First-principles data

r²SCAN predicts that Zr4Al3 (P6/mmm) has a 4d-projected local density of states at the Fermi level per eV per zirconium atom of 0.64 and a 3p-projected local density of states at the Fermi level per eV per aluminum atom of 0.14. r²SCAN gives Ba2Ni2Sn2N (C2/m) a 5d-projected local density of states at the Fermi level per eV per barium atom of 0.34, a 3d-projected local density of states at the Fermi level per eV per nickel atom of 0.47, a 5s-projected local density of states at the Fermi level per eV per tin atom of 0.023, a 5p-projected local density of states at the Fermi level per eV per tin atom of 0.43 and a 2p-projected local density of states at the Fermi level per eV per nitrogen atom of 0.28. r²SCAN gives Na2AuZn3 (R-3m) a 5d-projected local density of states at the Fermi level per eV per gold atom of 0.081 and a 3d-projected local density of states at the Fermi level per eV per zinc atom of 0.007. r²SCAN predicts that platinum bismuth telluride (Pt3Bi2Te2) (C2/m) has a 5d-projected local density of states at the Fermi level per eV per platinum atom of 0.39, a 6s-projected local density of states at the Fermi level per eV per bismuth atom of 0.060, a 6p-projected local density of states at the Fermi level per eV per bismuth atom of 0.45, a 5s-projected local density of states at the Fermi level per eV per tellurium atom of 0.043 and a 5p-projected local density of states at the Fermi level per eV per tellurium atom of 0.54. r²SCAN gives V4W5Mo (P4/mmm) a 3d-projected local density of states at the Fermi level per eV per vanadium atom of 0.61, a 5d-projected local density of states at the Fermi level per eV per tungsten atom of 0.41 and a 4d-projected local density of states at the Fermi level per eV per molybdenum atom of 0.27. r²SCAN gives zirconium aluminum germanide (Zr4Al11Ge) (Pmmm) a 4d-projected local density of states at the Fermi level per eV per zirconium atom of 0.61, a 3p-projected local density of states at the Fermi level per eV per aluminum atom of 0.12, a 4s-projected local density of states at the Fermi level per eV per germanium atom of 0.047 and a 4p-projected local density of states at the Fermi level per eV per germanium atom of 0.25. r²SCAN gives CaLa5Mg4 (P4/mmm) a 3d-projected local density of states at the Fermi level per eV per calcium atom of 0.34, a 5d-projected local density of states at the Fermi level per eV per lanthanum atom of 1.20 and a 4f-projected local density of states at the Fermi level per eV per lanthanum atom of 0.11. r²SCAN+rVV10 gives CuTa2S6 (C2/m) a 3d-projected local density of states at the Fermi level per eV per copper atom of 0.41, a 5d-projected local density of states at the Fermi level per eV per tantalum atom of 0.48 and a 3p-projected local density of states at the Fermi level per eV per sulfur atom of 0.28. r²SCAN gives Ni4La2GeP3 (P4mm) a 5d-projected local density of states at the Fermi level per eV per lanthanum atom of 0.46, a 4f-projected local density of states at the Fermi level per eV per lanthanum atom of 0.092, a 3d-projected local density of states at the Fermi level per eV per nickel atom of 0.52, a 4s-projected local density of states at the Fermi level per eV per germanium atom of 0.036, a 4p-projected local density of states at the Fermi level per eV per germanium atom of 0.33 and a 3p-projected local density of states at the Fermi level per eV per phosphorus atom of 0.22. r²SCAN gives TaRhPt2 (Amm2) a 5d-projected local density of states at the Fermi level per eV per tantalum atom of 0.27, a 4d-projected local density of states at the Fermi level per eV per rhodium atom of 0.43 and a 5d-projected local density of states at the Fermi level per eV per platinum atom of 0.17. r²SCAN predicts that intermetallic Ta3WMn2 (P4/mmm) has a 5d-projected local density of states at the Fermi level per eV per tantalum atom of 0.28, a 5d-projected local density of states at the Fermi level per eV per tungsten atom of 1.36 and a 3d-projected local density of states at the Fermi level per eV per manganese atom of 0.69. r²SCAN gives intermetallic YbPtIn4 (Cmcm) a 5d-projected local density of states at the Fermi level per eV per ytterbium atom of 0.33, a 4f-projected local density of states at the Fermi level per eV per ytterbium atom of 0.96, a 5d-projected local density of states at the Fermi level per eV per platinum atom of 0.17, a 5s-projected local density of states at the Fermi level per eV per indium atom of 0.054 and a 5p-projected local density of states at the Fermi level per eV per indium atom of 0.25.